DFT results

crystal; space group; case; theory; remark; result
orthorhombic Y6SbP4; Cmcm, no. 63; -; r2SCAN; -; Fermi-level density of states g(EF) in the presence of SOC 0.36 per eV per atom
monoclinic WNiCa2O6; C2/m, no. 12; -; r2SCAN+U; -; "valence-band hole effective mass at an angle of 3° to the reciprocal axis a* 1.8 m_e; mh* along b 3.8 m_e; effective mass of holes at 3° to the c-axis 4.1 m_e"
TaTiIr10; Pmma; 2 + 2 superlattice; SevenNet-0 (machine-learned potential); -; volume per atom 14.8 Å3/atom
orthorhombic Mg3CuO4; Cmmm, no. 65; Cu and Mg on each other's sites, charge: 0; r2SCAN; -; defect formation energy E_form of a closely spaced antisite pair -0.45 eV
CuMn2O6; P-31m; -; HSE06; -; computed smallest direct gap 1.34 eV
monoclinic Y6C3S; P2_1/m, no. 11; -; r2SCAN; -; electronic density of states at the Fermi level N(EF) 0.35 per eV per atom
cubic PtBaGe; P2_13, no. 198; -; r2SCAN; -; "absolute value of eQV_zz/h at the germanium nucleus 46.5 MHz; highest nuclear quadrupole resonance frequency of germanium 7.75 MHz"
rhombohedral Pt2Te3; R-3m, no. 166; -; r2SCAN+rVV10; metallic, and in good metals electrons carry most of the heat; "electronic part of the thermal conductivity (WF law, r2SCAN, 300 K) 27 W m⁻¹ K⁻¹; Pugh's ratio B/G 1.75; compressional wave velocity 3.24 km s⁻¹; shear wave velocity 1.84 km s⁻¹; average acoustic velocity 2.05 km s⁻¹; Debye temp. 211 K; glass limit of κ_lat 0.46 W m⁻¹ K⁻¹"
CdInGaSe2Te2; C2; -; PBEsol; -; lowest zone-center optical phonon frequency (negative if imaginary) 48.08 cm-1
tetragonal RuAlAs; P4/nmm, no. 129; same cell size and shape as MgRuAs; HSEsol; -; computed energy gap 0.00 eV
orthorhombic AlNiMgLa; Amm2, no. 38; -; r2SCAN; -; "EFG tensor eigenvalue Vzz for Mg 1.00 ×10²¹ V/m²; (Vxx − Vyy)/Vzz at the Mg site 0.40; absolute value of eQV_zz/h at the magnesium nucleus 4.79 MHz; highest nuclear quadrupole resonance frequency of magnesium 1.40 MHz; EFG tensor eigenvalue Vzz for Al 1.19 ×10²¹ V/m²; (Vxx − Vyy)/Vzz at the Al site 0.53"
monoclinic Pt3Sr5Ba; P2/m, no. 10; -; r2SCAN; -; "EFG tensor eigenvalue Vzz for Ba -4.31 ×10²¹ V/m²; (Vxx − Vyy)/Vzz at the Ba site 0.98; absolute value of eQV_zz/h at the barium nucleus 24.6 MHz; highest nuclear quadrupole resonance frequency of barium 14.1 MHz"
monoclinic Rb3BAs2; C2/c, no. 15; P = 4.5 GPa; HSE06; -; lowest zone-center optical phonon frequency (negative if imaginary) 45.99 cm-1
orthorhombic Al2ZnCu3; Imma, no. 74; under biaxial strain of -3.6% in the (001) plane; r2SCAN; doubtful; E(ε) − E(0) 33.48 meV/atom
KErS2(10-14) (R-3m) covered by Li3NbO4(100) (I-43m); -; -; r2SCAN+rVV10 with HSE06 band edges; 4f levels left out; "valence band offset Ev(Li3NbO4) − Ev(KErS2) -2.57 eV; conduction band offset Ec(Li3NbO4) − Ec(KErS2) -0.288 eV"
orthorhombic MgCaSrAsP; Cmc2_1, no. 36; -; r2SCAN+rVV10; -; K0 48 GPa
tetragonal GaZn2LiS4; I-42m, no. 121; under biaxial strain of -2.4% in the (100) plane; r2SCAN; -; "E(ε) − E(0) 6.307 meV/atom; mean in-plane stress σ∥ (positive = tensile) -2.178 GPa"
tetragonal MnMg4Se4Te; I-4, no. 82; -; PBEsol; -; "elastic stiffness c33 56.15 GPa; elastic stiffness c44 19.72 GPa; highest spin moment of any atom 4.255 Bohr magnetons; ν (Hill average) 0.366; polycrystalline longitudinal sound velocity 4.197 km s⁻¹; transverse elastic wave velocity in the polycrystal 1.928 km s⁻¹"
rhombohedral SnHf2S3Se3; R3, no. 146; same cell size and shape as Hf2TiS3Se3; HSE06; -; computed direct band gap 1.515 eV
tetragonal Cr2AcNaO8; I-4m2, no. 119; -; r2SCAN; -; E_f -2.41 eV/atom
monoclinic Hf2NpCa3N6; C2/m, no. 12; -; r2SCAN; -; E_f -1.70 eV/atom
orthorhombic C3H5N3O8; Cmc2_1, no. 36; -; MACE-MPA-0+D3(BJ) (machine-learned potential); without LO-TO splitting; maximum zone-center phonon frequency (no LO-TO splitting) 3142 cm-1
ScAg7; Fm-3m; -; r2SCAN; -; "3d-projected electron count per Sc site in the occupied bands 1.8; Sc 3d-band center vs. EF (occupied states) -2.43 eV; 4d-projected electron count per Ag site in the occupied bands 9.8; Ag 4d-band center vs. EF (occupied states) -4.91 eV"
monoclinic Ca3LiSi2N5; C2/c, no. 15; -; r2SCAN; -; "MFP below which phonons contribute 50% of κ_lat at room temperature (r²SCAN, BTE) 1.2 nm; four-phonon scattering rate of heat-carrying phonons normalized to their total rate at room temperature (Boltzmann equation, r2SCAN functional) 26.7 %"
CdAs; Pbca; temperature: 300; Boltzmann equation in r2SCAN+rVV10; -; "average κL at room temperature (BTE, r2SCAN) 1.53 W m⁻¹ K⁻¹; smallest principal value of the lattice thermal conductivity tensor at room temperature from the Boltzmann transport equation with r²SCAN 1.31 W m⁻¹ K⁻¹; ratio of maximum to minimum directional lattice thermal conductivity at room temperature from the Boltzmann transport equation with the r2SCAN functional 1.35; mean fractional phonon linewidth at room temperature from r²SCAN Boltzmann transport calculations 3.26 %; r2SCAN BTE coherent share of κ_lat at room temperature 8.58 %"
monoclinic ZnMg5O6; C2/m, no. 12; -; NEVPT2; -; "Ni²⁺ ³A_2 → ³T_2 transition energy 1.144 eV; ³T1(F) crystal-field transition energy of divalent nickel 1.93 eV; Ni²⁺ ³T_1(P) band position 3.48 eV"
P63/mmc Os(10-10) on C2/c CaAl4O7(100); -; -; r2SCAN+rVV10; -; "minimum distance across the interface d_min 1.99 Å; potential step due to the interface dipole 2.15 eV"
orthorhombic HoPrSe3; Cmcm, no. 63; -; r2SCAN+rVV10; -; E_f -2.22 eV/atom
orthorhombic HgScHo (013) surface; Pnma, no. 62; -; r2SCAN; -; vacuum work function 3.54 eV
tetragonal NaK2OI; P4/mmm, no. 123; -; PBEsol; doubtful; "average high-frequency dielectric constant 3.475; average lattice thermal conductivity at room temperature 1.418 W m⁻¹ K⁻¹; lattice thermal conductivity perpendicular to the c axis at room temperature 1.147 W m⁻¹ K⁻¹; κL along the c axis at room temperature 1.959 W m⁻¹ K⁻¹; average lattice thermal conductivity of the isotopically pure crystal at room temperature 1.419 W m⁻¹ K⁻¹; isotropically averaged refractive index n(λ → ∞) 1.864"
tetragonal Al4Ga5Zn; I4, no. 79; -; r2SCAN; -; "spectral extent of optical hyperbolicity 0.00 eV; average interband contribution to Im(ε) in the 800–2500 nm range 108"
tetragonal CaSrTe4; P4/nbm, no. 125; -; r2SCAN+rVV10; -; specific heat cv at 298 K 0.229 J g⁻¹ K⁻¹